First-principles data

K$_4$GeO$_4$ in P-1 by r²SCAN → magnetization M 0.00 μ_B/atom
MgZn2W3O12 in R3m by GGA-PBE → density 3.12 g/cc, energy above the lowest-energy combination of other phases -2 meV/atom, E$_{coh}$ per atom 5.81 eV/atom
Be2C in Fm-3m, -0.8% biaxial strain in the (001) plane by GGA-PBEsol → longitudinal sound speed in the polycrystalline material 14.72 km s⁻¹, aggregate shear-wave velocity V$_S$ 9.882 km s⁻¹, Debye temperature derived from elastic moduli 1716 K
NpWO$_6$ in P-1 by r²SCAN → mean atomic volume 15.2 Å^3/atom